Calculated properties

ScIrSn [P$\bar{6}$2m]
functional: PBE
conventional cell volume (Z = 3): 172.2 Å³

Sc$_{8}$C$_{3}$N [R$\bar{3}$m]
functional: r2SCAN
conventional cell volume (hexagonal axes): 618.5 Å³
number of atoms in the cell: 36

LiPt$_{2}$Sn [P6$_{3}$/mmc]
functional: PBE
conventional cell volume (Z = 2): 144.5 Å³

Ti$_{2}$NbCN$_{2}$ [Imm2]
functional: PBEsol
conventional cell volume: 119.1 Å³
number of formula units Z: 2

Pt$_{3}$PdTe$_{8}$ [R$\bar{3}$m]
functional: BEEF-vdW
conventional cell volume (hexagonal axes): 1040 Å³
number of atoms in the cell: 36
volume per atom: 28.90 Å³

Si$_{3}$GeO$_{8}$ [Pmmm]
functional: PBEsol+U
conventional cell volume: 98.99 Å³
number of formula units Z: 1

thiogallate-type cadmium aluminum selenide
functional: LDA
conventional cell volume: 340.4 Å³
number of formula units Z: 2
volume per atom: 24.32 Å³

ScRhGa$_{3}$ [Pnma]
functional: r2SCAN
conventional cell volume (20 atoms): 344.2 Å³

CdI2-type silicon disulfide
functional: MACE-MPA-0+D3(BJ) (machine-learned potential)
conventional cell volume (Z = 1): 54.40 Å³

Y$_{4}$Pd$_{12}$Si [Im$\bar{3}$m]
functional: r2SCAN
conventional cell volume (34 atoms): 584.5 Å³
volume per atom: 17.19 Å³

BaCu$_{4}$P$_{2}$ [R$\bar{3}$m]
functional: r2SCAN
conventional cell volume (hexagonal axes, 21 atoms): 348.6 Å³

Al$_{2}$SbBi [R3m]
functional: PBE
conventional cell volume (hexagonal axes, 12 atoms): 381.9 Å³
volume per atom: 31.82 Å³

CuNbO3 [R-3c]
functional: PBEsol
conventional cell volume (hexagonal axes): 326.9 Å³
number of atoms in the cell: 30

Ir$_{5}$Si$_{3}$ [P6$_{3}$/mmc]
functional: r2SCAN
conventional cell volume (16 atoms): 227.8 Å³

W$_{2}$RhNi [Pmm2]
functional: HSE06
conventional cell volume: 55.09 Å³
number of formula units Z: 1

BaZnMnO4 [Fmm2]
functional: PET-OMat-S (machine-learned potential)
conventional cell volume: 402.8 Å³
number of formula units Z: 4